First-principles data

## Ca$_2$AuP (space group R3m)
DFT-HSE06 results
theoretical smallest valence-to-conduction band separation at the same k-point: 1.05 eV
bandgap calculated with spin–orbit coupling (SOC): 0.53 eV
theoretical lowest direct energy gap with spin–orbit effects: 0.90 eV

## FeN (space group F-43m)
DFT-HSE06 results
theoretical smallest valence-to-conduction band separation at the same k-point: 2.41 eV

## SnGe$_2$Te$_3$ (space group P$\bar{3}$m1)
DFT-HSE06 results
theoretical smallest valence-to-conduction band separation at the same k-point: 0.31 eV
bandgap calculated with spin–orbit coupling (SOC): 0.09 eV
theoretical lowest direct energy gap with spin–orbit effects: 0.11 eV

## Ba$_2$CaF$_6$ (space group Immm)
DFT-r2SCAN results
theoretical smallest valence-to-conduction band separation at the same k-point: 7.35 eV

## Sr2ScUS6 (space group P21/c)
DFT-HSE06 results
theoretical smallest valence-to-conduction band separation at the same k-point: 2.51 eV

## Ba$_2$ZnSe$_2$F$_2$ (space group P$\bar{4}$m2)
DFT-HSE06 results
theoretical smallest valence-to-conduction band separation at the same k-point: 2.81 eV
bandgap calculated with spin–orbit coupling (SOC): 2.67 eV
theoretical lowest direct energy gap with spin–orbit effects: 2.67 eV

## RbBa$_4$Sb$_3$O (space group I4/mcm)
DFT-HSE06 results
theoretical smallest valence-to-conduction band separation at the same k-point: 1.66 eV

## Na2BaAgCd2P3 (space group C2221)
DFT-HSE06 results
theoretical smallest valence-to-conduction band separation at the same k-point: 0.88 eV
bandgap calculated with spin–orbit coupling (SOC): 0.88 eV